{"compound": "CuNa5Sb2", "space_group": "Pmma", "method": "r²SCAN", "calculated Kane energy of the transition across the least direct gap [eV]": 2.47}